When LiTiTe₂ (P3̄m1) is calculated with r²SCAN+rVV10 (remark: the magnetic order is undecided), the largest atomic moment is 0.93 μB, the magnetisation is 0.12 T and the lead of parallel spins over the best other order is 2 meV per magnetic atom.

When In₂AlP₂As (I4̄m2) is calculated with GFN1-xTB (tight binding), the lowest optical phonon at the zone centre (negative if imaginary) is 32.59 cm⁻¹.

When Li₂Si₃B₂O₁₀ (C2) is calculated with PBE0, the volume is 10.2 Å³ per atom.

When Na₃Fe₂NiO₆ (C2/m) is calculated with PBE+U, the formation energy is -1.66 eV per atom.